DFT (PBEsol) gives MnV2S4 in P-1, triclinic (remark: not the ground state) a mean bond length between the V site and its 6 nearest neighbours of 2.372 Å.